DFT results

According to r2SCAN shifted to the HSE06 gap, AuGeAs (C2) has a refractive index at 589 nm in a direction 45° from the a axis of 4.42, a principal index of refraction at λ = 589 nm with vibration direction 17° from c of 5.54 and an index of refraction along b at a wavelength of 589 nm of 5.39.
According to r²SCAN, MgTeO₃ (Pnma) has a K/G of 1.54, a longitudinal wave velocity of 4.71 km s⁻¹, a shear sound velocity of 2.78 km s⁻¹, a mean sound velocity v_m of 3.08 km s⁻¹, a Debye temperature θ_D of 383 K and a minimum lattice thermal conductivity of 1.0 W/(m K).
According to GGA-PBEsol, BaCaZnTe₃ (Cmcm) (sheared by +6.75% between the [001] and [100] axes) has a lowest optical phonon frequency at Γ (imaginary shown as negative) of 25.76 cm^-1, a mean electronic dielectric constant ε_∞ of 7.701 and a static refractive index n(0) averaged over directions of 2.775.
According to r²SCAN, Ti₆IrPd (Pm-3) (remark: metallic, and in good metals electrons carry most of the heat) has a K/G of 3.16, a longitudinal wave velocity of 5.43 km s⁻¹, a shear sound velocity of 2.56 km s⁻¹, a mean sound velocity v_m of 2.88 km s⁻¹, a Debye temperature θ_D of 341 K and a minimum lattice thermal conductivity of 0.93 W/(m K).
According to r2SCAN+rVV10, AgAuTe₄ (P2/c) has a ρλ figure of merit along the worst transport axis of 643 ×10⁻¹⁶ Ω m².
According to r2SCAN+rVV10, Cs₂RbGe₂Cl₇ (C2/m) has a ΔH_f of -1.7 eV atom⁻¹.
At the r2SCAN+rVV10 shifted to the HSE06 gap level, GaPoCl (Pnnm) shows a calculated absorption onset relative to the band gap of 0.04 eV, an absorption threshold for vertical transitions at α = 10 μm⁻¹ of 2.99 eV, an optical absorption coefficient for vertical transitions at a wavelength of 589 nm of 0.00 per μm and an ideal PCE at 0.5 μm absorber thickness (direct transitions only) of 16.8 %.
At the DFT-LDA level, a sheet of GaAlSeS (two layers, turned 180°, Se over Se) shows a bilayer binding energy of 0.160 J/m².
At the HSE level, PtSnP (P2₁/c) shows a calculated E_gap of 0.1 eV.
According to r²SCAN, SrZn₂SnGe (I4mm) has an optical reflectivity R at 450 nm of 61 %, an optical reflectivity R at 550 nm of 52 %, an optical reflectivity R at 633 nm of 52 % and an optical reflectivity R at 650 nm of 53 %.
At the r2SCAN+rVV10 level, NbSbF₁₀ (01-4) (P-1) (outermost layer 4 F (out of 7 F), subsurface 3 F (out of 7 F) and Nb₂Sb₂F₆) shows an energy of filled surface states above the top of the valence band of 0.54 eV, an empty surface state depth below E_C of 0.36 eV and a half the trace of the surface stress tensor (tensile positive) of 0.0 N/m.
According to r2SCAN with spin–orbit coupling, electron transport in Sn₃SeS₂ (P-3m1) (remark: The undoped crystal's own electrons and holes change the coefficient by 10 μV/K or more up to 10¹⁸ per cm³ at 300 K, up to 10¹⁹ at 600 K and up to 10²⁰ at 900 K, and the second set's often at heavier doping and lower temperature too. Those values hang on the gap, and on giving electrons and holes the same relaxation time. r2SCAN usually makes a gap too narrow. HSE06 gives these bands a gap of 0.16 eV) has a Seebeck coefficient at 900 K and a carrier concentration of 1e+18 cm⁻³ of -20 μV/K, a Seebeck coefficient at 900 K and a carrier concentration of 1e+19 cm⁻³ of -40 μV/K, a Seebeck coefficient at 900 K and a carrier concentration of 1e+20 cm⁻³ of -145 μV/K and a Seebeck coefficient at 900 K and a carrier concentration of 1e+21 cm⁻³ of -82 μV/K.